{"compound": "rhombohedral AuAlSSe", "space_group": "R3m, rhombohedral", "method": "PET-OMat-S (machine-learned potential)", "conventional cell volume (hexagonal axes) [Å³]": 227.5, "number of formula units Z": 3}
{"compound": "hexagonal Ru3Ir", "space_group": "P-6m2, hexagonal", "method": "PET-OMat-S (machine-learned potential)", "volume of the conventional unit cell (4 atoms) [Å³]": 55.78, "volume per atom [Å³]": 13.95}
{"compound": "ZrO2", "space_group": "Pca21", "method": "rigid-ion Morse (force field)", "unit cell volume [Å³]": 136.9, "number of formula units Z": 4, "volume per atom [Å³]": 11.41}
{"compound": "Rb2ZrClI3Br2", "space_group": "Cm", "method": "DFT (LDA)", "unit-cell volume (18 atoms) [Å³]": 611.8, "volume per atom [Å³]": 33.99}